DFT results

Compound  Space group  Method  DOS at E$_{F}$ [per eV per atom]
ScRu4B4  I41/acd  r2SCAN  0.80